{"formula": "AgNi3O", "sg": "Pm-3m", "xc": "r2SCAN meta-GGA", "electron occupation of the 3d subshell per nickel atom": 8.8, "centre of gravity of the occupied Ni 3d states with respect to the Fermi energy [eV]": -1.57, "electron occupation of the 4d subshell per silver atom": 9.8, "centre of gravity of the occupied Ag 4d states with respect to the Fermi energy [eV]": -4.89, "electron occupation of the 2p subshell per oxygen atom": 5.0, "centre of gravity of the occupied O 2p states with respect to the Fermi energy [eV]": -8.07}